DFT results

Ag3PdSc3O8 (silver palladium scandium oxide) (C2/m, monoclinic) was studied in r²SCAN, where its electron Frohlich coupling equals 1.77, its electron polaron binding equals 109 meV, its electron polaron mass equals 2.0 m_e and its mean longitudinal polar phonon equals 61 meV.
Sr4SbPO (I4mm, tetragonal) was studied in r2SCAN+rVV10 and r2SCAN, where its electron Frohlich coupling equals 1.24, its electron polaron binding equals 34 meV, its electron polaron mass equals 0.36 m_e, its hole Frohlich coupling equals 1.93 and its hole polaron binding equals 54 meV.
Ca2Hf7O16 (calcium hafnium oxide) (R-3, rhombohedral) was studied in r²SCAN, where its electron Frohlich coupling equals 5.82, its hole Frohlich coupling equals 5.30, its hole polaron binding equals 436 meV and its mean longitudinal polar phonon equals 76 meV.
monoclinic copper germanium sulfide was studied in r²SCAN, where its electron Frohlich coupling equals 0.104, its electron polaron binding equals 3.9 meV, its electron polaron mass equals 0.14 m_e, its hole Frohlich coupling equals 0.233, its hole polaron binding equals 8.8 meV and its mean longitudinal polar phonon equals 37 meV.
Hf2Pt2AlSb (hafnium platinum aluminum antimonide) (I-42d, tetragonal) was studied in r²SCAN, where its electron Frohlich coupling equals 0.307, its electron polaron binding equals 7.4 meV, its electron polaron mass equals 0.78 m_e and its mean longitudinal polar phonon equals 24 meV.
Ag2TiTe3O12 (C2/m, monoclinic) was studied in r²SCAN, where its electron Frohlich coupling equals 1.98, its electron polaron binding equals 125 meV, its electron polaron mass equals 0.70 m_e, its hole Frohlich coupling equals 4.37, its hole polaron binding equals 284 meV and its mean longitudinal polar phonon equals 62 meV.
LiTlO2 (lithium thallium oxide) (I41/amd, tetragonal) was studied in r²SCAN, where its electron Frohlich coupling equals 1.68, its electron polaron binding equals 76 meV, its electron polaron mass equals 0.45 m_e, its hole Frohlich coupling equals 3.33, its hole polaron binding equals 157 meV and its mean longitudinal polar phonon equals 44 meV.
HoSF (P4/nmm) was studied in r²SCAN, where its electron Frohlich coupling equals 1.41, its electron polaron binding equals 62 meV, its electron polaron mass equals 0.50 m_e, its hole Frohlich coupling equals 1.95, its hole polaron binding equals 87 meV and its hole polaron mass equals 1.1 m_e.
H-type lanthanum disilicate (P-1, triclinic) was studied in r²SCAN, where its electron Frohlich coupling equals 12.1 and its mean longitudinal polar phonon equals 54 meV.
double perovskite Ba2YSbO6 was studied in r²SCAN, where its electron Frohlich coupling equals 2.19, its electron polaron binding equals 125 meV, its electron polaron mass equals 0.66 m_e, its hole Frohlich coupling equals 4.76, its hole polaron binding equals 283 meV and its hole polaron mass equals 8.2 m_e.
Within r²SCAN, LaB2O4F (Pbca) is found to have an electron Frohlich coupling of 17.9, a hole Frohlich coupling of 7.23 and a mean longitudinal polar phonon of 56 meV.
Ca3PN (Pnma, orthorhombic) was studied in r²SCAN, where its electron Frohlich coupling equals 1.34, its electron polaron binding equals 63 meV, its electron polaron mass equals 0.68 m_e, its hole Frohlich coupling equals 1.51, its hole polaron binding equals 72 meV and its hole polaron mass equals 0.93 m_e.
melilite-type Nd2Be2SiO7 was studied in r²SCAN, where its electron Frohlich coupling equals 2.37, its electron polaron binding equals 179 meV, its electron polaron mass equals 1.3 m_e and its mean longitudinal polar phonon equals 73 meV.
Within r²SCAN, wülfingite (zinc hydroxide) is found to have an electron Frohlich coupling of 2.05, an electron polaron binding of 124 meV, an electron polaron mass of 0.64 m_e, a hole Frohlich coupling of 5.93 and a mean longitudinal polar phonon of 59 meV.
strontium tungstate (P4/nbm, tetragonal) was studied in r²SCAN, where its electron Frohlich coupling equals 3.93, its electron polaron binding equals 197 meV, its electron polaron mass equals 3.5 m_e, its hole Frohlich coupling equals 6.86 and its mean longitudinal polar phonon equals 47 meV.
Ba3(BO3)As (P63/mmc, hexagonal) was studied in r²SCAN, where its electron Frohlich coupling equals 2.95, its electron polaron binding equals 99 meV, its electron polaron mass equals 2.1 m_e, its hole Frohlich coupling equals 3.37, its hole polaron binding equals 115 meV and its mean longitudinal polar phonon equals 32 meV.